| Crystal | Method | Remark | Result |
|---|---|---|---|
| ruthenium diarsenide (010) grown on trigonal lanthanum oxide (0001) | r2SCAN+rVV10 with HSE06 band edges | - | valence offset (film less substrate) 1.99 eV; conduction offset (film less substrate) -2.28 eV |
| zirconium diselenide (0001) grown on cadmium diphosphide (010) | r2SCAN+rVV10 with HSE06 band edges | - | valence offset (film less substrate) -0.43 eV; conduction offset (film less substrate) -1.70 eV |
| barium hexafluorogermanate (112̄0) grown on rhombohedral alumina(0001) | r2SCAN+rVV10 with HSE06 band edges | - | valence offset (film less substrate) -1.84 eV; conduction offset (film less substrate) -1.48 eV |
| F-43m InSb(110) on P63mc CdSe(10-10) | r2SCAN+rVV10 with HSE06 band edges | - | valence offset (film less substrate) 1.25 eV; conduction offset (film less substrate) -0.11 eV |
| tin selenide (100) [Pnma] grown on thallium indium ditelluride (100) | r2SCAN+rVV10 with HSE06 band edges | - | valence offset (film less substrate) 0.65 eV; conduction offset (film less substrate) 0.72 eV |
| cubic cadmium selenide (110) grown on zinc gallate (110) | r2SCAN+rVV10 with HSE06 band edges | - | valence offset (film less substrate) 2.22 eV; conduction offset (film less substrate) -0.814 eV |
| F-43m AlAs(110) on Pnma CaSnO3(001) | r2SCAN+rVV10 with HSE06 band edges | - | valence offset (film less substrate) 2.95 eV; conduction offset (film less substrate) 0.73 eV |
| ZrCoBi(110) grown on copper indium sulfide (110) | r2SCAN+rVV10 with HSE06 band edges | - | valence offset (film less substrate) 0.0545 eV; conduction offset (film less substrate) 0.162 eV |
| magnesium fluoride (100) grown on lanthanum fluorosulfide (001) | r2SCAN+rVV10 with HSE06 band edges | - | valence offset (film less substrate) -4.33 eV; conduction offset (film less substrate) 2.95 eV |
| cubic cadmium sulfide (110) grown on Pb₂OClF(010), lattice match 3 | r2SCAN+rVV10 with HSE06 band edges | - | valence offset (film less substrate) 0.892 eV; conduction offset (film less substrate) -0.334 eV |
| strontium pyroborate (101) grown on t-HfO₂(100) | r2SCAN+rVV10 with HSE06 band edges | - | valence offset (film less substrate) -1.02 eV; conduction offset (film less substrate) -1.15 eV |
| lead chlorofluoride (001) grown on platinum diphosphide (100) | r2SCAN+rVV10 with HSE06 band edges | - | valence offset (film less substrate) -2.25 eV; conduction offset (film less substrate) 0.283 eV |
| barium molybdate (001) grown on silicon(100) | r2SCAN+rVV10 with HSE06 band edges | - | valence offset (film less substrate) -4.45 eV; conduction offset (film less substrate) -0.0402 eV |
| silver aluminum telluride (110) grown on indium arsenide (110), lattice match 2 | r2SCAN+rVV10 with HSE06 band edges | this method missed its lab check | valence offset (film less substrate) -0.24 eV; conduction offset (film less substrate) 1.43 eV |
| BaB₂Se₆(001) grown on hexagonal silicon nitride (101̄0) | r2SCAN+rVV10 with HSE06 band edges | - | valence offset (film less substrate) 0.79 eV; conduction offset (film less substrate) -2.41 eV |
| cubic germanium telluride (100) grown on tin selenide (010) [Cmcm] | r2SCAN+rVV10 with HSE06 band edges | - | valence offset (film less substrate) 0.49 eV; conduction offset (film less substrate) 0.28 eV |
| molybdenum diselenide (0001) grown on hexagonal molybdenum disulfide (0001) | r2SCAN+rVV10 with HSE06 band edges | - | valence offset (film less substrate) 0.48 eV; conduction offset (film less substrate) 0.43 eV |
| AgCu₂PS₄(110) grown on zirconium silicate (110) | r2SCAN+rVV10 with HSE06 band edges | - | valence offset (film less substrate) 3.21 eV; conduction offset (film less substrate) -0.78 eV |
| beryllium telluride (110) grown on zinc germanium arsenide (110) | r2SCAN+rVV10 | not checked against measurements | valence offset (film less substrate) -0.28 eV; conduction offset (film less substrate) 1.16 eV |
| cesium fluoride (100) grown on arsenic triselenide (010) | r2SCAN+rVV10 with HSE06 band edges | - | valence offset (film less substrate) -1.64 eV; conduction offset (film less substrate) 3.74 eV |
| F-43m CuCl(110) on R-3m B6P(10-11) | r2SCAN+rVV10 with HSE06 band edges | - | valence offset (film less substrate) 0.421 eV; conduction offset (film less substrate) -0.419 eV |
| copper gallium telluride (110) grown on indium phosphide (110) | r2SCAN+rVV10 with dielectric-dependent hybrid r2SCAN band edges | - | valence offset (film less substrate) 0.79 eV |
| rubidium fluoride (100) grown on barium sulfide (100) | r2SCAN+rVV10 with HSE06 band edges | - | valence offset (film less substrate) -4.01 eV; conduction offset (film less substrate) 0.668 eV |
| barium germanate (001) grown on barium sulfide (100) | r2SCAN+rVV10 with HSE06 band edges | - | valence offset (film less substrate) -2.57 eV; conduction offset (film less substrate) -0.125 eV |